| compound | symmetry | theory | result |
|---|---|---|---|
| VMn | Pm-3m | DFT-LDA | unit cell volume (2 atoms) 22.19 Å³ |
| ordered Sc₀.₈In₀.₂N | I4/mmm, #139 | DFT (r2SCAN) | volume of the conventional unit cell 263.6 Å³; number of atoms in the cell 20; volume per atom 13.18 Å³ |
| Mo4CuPt3 | Amm2 | HSE03+SOC | unit cell volume 234.5 Å³; number of formula units Z 2; volume per atom 14.65 Å³ |
| KPt2Te3 | R-3m | DFT (r2SCAN) | unit cell volume (hexagonal axes, Z = 6) 1094 Å³; volume per atom 30.40 Å³ |
| PrVO₃ | Pm-3m, #221 | DFT (PBEsol) | volume of the conventional unit cell 55.08 Å³; number of atoms in the cell 5 |
| C₇H₁₄MnO₁₂ | P-1, #2 | r2SCAN+U+rVV10 | unit-cell volume 601.8 Å³; number of formula units Z 2 |
| Cu₆Si₂O₇ | C2/m, #12 | DFT (PBEsol) | conventional cell volume (Z = 6) 996.8 Å³ |
| KClO4 | Pnma | hybrid DFT (HSE06) | unit cell volume (24 atoms) 380.2 Å³ |
| RbCs₂NbO₄ | I-42m, #121 | DFT (r2SCAN) | volume of the conventional unit cell (16 atoms) 424.0 Å³ |
| GeZn₃O₄ | P4/mmm, #123 | MACE-MPA-0 (machine-learned potential) | unit-cell volume 89.57 Å³; number of atoms in the cell 8 |
| LaGa₂Al₂ | I4/mmm, #139 | DFT (r2SCAN) | unit cell volume (10 atoms) 202.7 Å³ |
| PbCdTi2O6 | R-3 | DFT (r2SCAN) | unit-cell volume (hexagonal axes, 60 atoms) 847.2 Å³ |